DFT results

crystal  symmetry  method  result
Al₇Cr  Fm3̄m  r²SCAN  number of electrons in occupied 3d states per Cr atom 5.2; occupied Cr 3d band center relative to the Fermi level -2.10 eV; number of electrons in occupied 3p states per Al atom 2.1; occupied Al 3p band center relative to the Fermi level -4.37 eV
KLiV2O6  C2/c  r²SCAN  number of electrons in occupied 3p states per K atom 6.0; mean energy of the filled potassium 3p states measured from the valence band edge -10.78 eV; number of electrons in occupied 3d states per V atom 2.9; mean energy of the filled vanadium 3d states measured from the valence band edge -2.90 eV; number of electrons in occupied 2p states per O atom 4.8; mean energy of the filled oxygen 2p states measured from the valence band edge -1.85 eV
Ti5VZn4  P4/mmm  r²SCAN  number of electrons in occupied 3d states per Ti atom 3.1; occupied Ti 3d band center relative to the Fermi level -1.38 eV; number of electrons in occupied 3d states per V atom 3.9; occupied V 3d band center relative to the Fermi level -1.71 eV; number of electrons in occupied 3d states per Zn atom 9.9; occupied Zn 3d band center relative to the Fermi level -7.27 eV
CsTlGeO2Se  P-1  r2SCAN+rVV10  number of electrons in occupied 4p states per Se atom 4.6; mean energy of the filled selenium 4p states measured from the valence band edge -1.81 eV
Hg₂Sr₃Sb₄  C2/m  r2SCAN+rVV10  number of electrons in occupied 5d states per Hg atom 9.9; occupied Hg 5d band center relative to the Fermi level -7.52 eV; number of electrons in occupied 5s states per Sb atom 1.8; occupied Sb 5s band center relative to the Fermi level -9.17 eV; number of electrons in occupied 5p states per Sb atom 4.4; occupied Sb 5p band center relative to the Fermi level -2.20 eV
AuPdRh₂Ba₆  R3  r²SCAN  number of electrons in occupied 5p states per Ba atom 6.0; occupied Ba 5p band center relative to the Fermi level -13.90 eV; number of electrons in occupied 4d states per Rh atom 9.1; occupied Rh 4d band center relative to the Fermi level -1.57 eV; number of electrons in occupied 4d states per Pd atom 9.7; occupied Pd 4d band center relative to the Fermi level -2.71 eV
CrCa₂H₆  Fm3̄m  r²SCAN  number of electrons in occupied 3d states per Cr atom 5.4; occupied Cr 3d band center relative to the Fermi level -2.62 eV; number of electrons in occupied 1s states per H atom 1.4; occupied H 1s band center relative to the Fermi level -4.82 eV
MnCuSr₂O₃S  P4/nmm  r²SCAN  number of electrons in occupied 3p states per S atom 5.2; occupied S 3p band center relative to the Fermi level -3.91 eV
Zr3Ti2Ir3  P63/mcm  r²SCAN  number of electrons in occupied 4d states per Zr atom 3.0; occupied Zr 4d band center relative to the Fermi level -2.31 eV; number of electrons in occupied 3d states per Ti atom 2.9; occupied Ti 3d band center relative to the Fermi level -2.01 eV; number of electrons in occupied 5d states per Ir atom 7.9; occupied Ir 5d band center relative to the Fermi level -3.31 eV
NpTl₄Se₄  C2/m  r2SCAN+rVV10  number of electrons in occupied 6s states per Tl atom 1.8; mean energy of the filled thallium 6s states measured from the valence band edge -4.74 eV; number of electrons in occupied 6p states per Tl atom 1.1; number of electrons in occupied 6d states per Np atom 2.2; number of electrons in occupied 5f states per Np atom 3.9; mean energy of the filled neptunium 5f states measured from the valence band edge -1.14 eV
Sn₂PdIrLa  P2₁/m  r²SCAN  number of electrons in occupied 5d states per La atom 2.0; occupied La 5d band center relative to the Fermi level -2.33 eV; number of electrons in occupied 4f states per La atom 0.2; occupied La 4f band center relative to the Fermi level -1.70 eV; number of electrons in occupied 5d states per Ir atom 8.2; occupied Ir 5d band center relative to the Fermi level -2.48 eV
Ga₉Rh₂La₃  Immm  r²SCAN  number of electrons in occupied 5d states per La atom 2.2; occupied La 5d band center relative to the Fermi level -2.71 eV; number of electrons in occupied 4f states per La atom 0.2; occupied La 4f band center relative to the Fermi level -1.75 eV; number of electrons in occupied 4d states per Rh atom 8.3; occupied Rh 4d band center relative to the Fermi level -2.41 eV
PtLi₄GeO₆  C2  r²SCAN  number of electrons in occupied 2p states per O atom 5.1; mean energy of the filled oxygen 2p states measured from the valence band edge -3.24 eV
Sn₂Pd₂Sr  P2₁/m  r²SCAN  number of electrons in occupied 4d states per Pd atom 9.4; occupied Pd 4d band center relative to the Fermi level -3.26 eV; number of electrons in occupied 5s states per Sn atom 1.5; occupied Sn 5s band center relative to the Fermi level -7.48 eV; number of electrons in occupied 5p states per Sn atom 2.9; occupied Sn 5p band center relative to the Fermi level -2.74 eV
In₁₅Mg₄Sr  P4/mmm  r²SCAN  number of electrons in occupied 5s states per In atom 1.3; occupied In 5s band center relative to the Fermi level -4.96 eV; number of electrons in occupied 5p states per In atom 2.1; occupied In 5p band center relative to the Fermi level -3.26 eV
CuTiSiAs  P4/nmm  r²SCAN  number of electrons in occupied 3d states per Ti atom 3.0; occupied Ti 3d band center relative to the Fermi level -2.41 eV; number of electrons in occupied 3d states per Cu atom 9.7; occupied Cu 3d band center relative to the Fermi level -3.72 eV; number of electrons in occupied 3p states per Si atom 2.9; occupied Si 3p band center relative to the Fermi level -4.23 eV